[r2SCAN+rVV10] Sb2SeS2 (space group R3m): cell volume (hexagonal axes, Z = 3) = 378.4 Å³, volume per atom = 25.23 Å³
[r2SCAN+rVV10] IrNbO2Cl4 (space group Cm, No. 8): cell volume (Z = 2) = 305.1 Å³
[r2SCAN+rVV10] BaMgI4 (space group I4_1/a, No. 88): cell volume = 1005 Å³, number of formula units Z = 4
[r2SCAN meta-GGA] LuScFe8B2 (space group P6/mmm, No. 191): cell volume (24 atoms) = 302.2 Å³, volume per atom = 12.59 Å³
[r2SCAN meta-GGA] MgPd5 (space group Cmmm, No. 65): cell volume (12 atoms) = 180.7 Å³, volume per atom = 15.06 Å³
[HSE06 hybrid DFT] Ca4ZnHg3As4 (space group P1, No. 1): cell volume (12 atoms) = 302.7 Å³, volume per atom = 25.22 Å³
[r2SCAN meta-GGA] InScSe2 (space group P4/mmm): cell volume = 94.27 Å³, number of formula units Z = 1
[PET-OMAD-S (machine-learned potential)] BaSr3O4 (space group P6_3/mmc, No. 194): cell volume = 280.5 Å³, number of formula units Z = 2
[DFT-LDA] theta-Al2Cu (space group I4/mcm, No. 140): cell volume (12 atoms) = 167.7 Å³, volume per atom = 13.98 Å³
[GFN1-xTB (tight binding)] rhombohedral Bi2Te3: cell volume (hexagonal axes, 15 atoms) = 453.4 Å³
[r2SCAN+D3(BJ)-ATM] Li2InAlSe2S2 (space group C2, No. 5): cell volume = 356.8 Å³, number of atoms in the cell = 16
[GGA-PBE] HfSi (space group P6_3/mmc, No. 194): cell volume (Z = 2) = 80.41 Å³
[r2SCAN+rVV10] KCaI3 (space group R-3c, No. 167): cell volume (hexagonal axes, 30 atoms) = 1274 Å³
[r2SCAN meta-GGA] BaCaZr2O6 (space group Pmn21): cell volume (20 atoms) = 278.8 Å³
[GGA-PBEsol] Pt7Ag (space group Fm-3m, No. 225): cell volume (Z = 4) = 484.5 Å³
[r2SCAN+rVV10] KCu2NbSe4 (space group Ama2, No. 40): cell volume = 808.6 Å³, number of atoms in the cell = 32, volume per atom = 25.27 Å³
[r2SCAN+D3(BJ)] GaBNAs (space group P-6m2, No. 187): cell volume (Z = 1) = 64.21 Å³, volume per atom = 16.05 Å³
[GGA-PBE] ZrGe3O8 (space group C222): cell volume = 283.7 Å³, number of atoms in the cell = 24
[r2SCAN+rVV10] stibnite Sb2S3: cell volume = 494.4 Å³, number of atoms in the cell = 20, volume per atom = 24.72 Å³
[r2SCAN meta-GGA] SrY2O4 (space group Pnma, No. 62): cell volume (Z = 4) = 409.4 Å³
[r2SCAN meta-GGA] SrY3Ir (space group P2_1/m, No. 11): cell volume (Z = 2) = 321.8 Å³, volume per atom = 32.18 Å³
[revTPSS] CdHg4Te5 (space group I-4, No. 82): cell volume = 710.5 Å³, number of formula units Z = 2
[GGA-PBEsol] Cd3Zn3O2Te4 (space group Cm, No. 8): cell volume = 598.2 Å³, number of formula units Z = 2
[r2SCAN meta-GGA] Co2Cu5Ni5 (space group C2/m, No. 12): cell volume (24 atoms) = 262.9 Å³
[r2SCAN meta-GGA] Ba2PtH4 (space group I4/mmm): cell volume = 244.4 Å³, number of formula units Z = 2
[r2SCAN meta-GGA] CaPr2YZn2 (space group P4mm, No. 99): cell volume = 171.2 Å³, number of atoms in the cell = 6
[SevenNet-0 (machine-learned potential)] HgZn2S2Se (space group P3m1, No. 156): cell volume (Z = 2) = 280.5 Å³
[r2SCAN meta-GGA] Co2Ni2AsP (space group Imma, No. 74): cell volume = 277.9 Å³, number of formula units Z = 4, volume per atom = 11.58 Å³
[GGA-PBE] ErRh2In (space group Fm-3m, No. 225): cell volume = 288.5 Å³, number of formula units Z = 4
[PET-OMat-S (machine-learned potential)] Ge4Sn4S2Te5Se (space group P2/m, No. 10): cell volume = 436.4 Å³, number of formula units Z = 1
[r2SCAN+D4] AgSbSe2 (space group P4/mmm, No. 123): cell volume (Z = 1) = 92.66 Å³
[r2SCAN meta-GGA] SrPr2O4 (space group Pnma, No. 62): cell volume = 454.2 Å³, number of formula units Z = 4, volume per atom = 16.22 Å³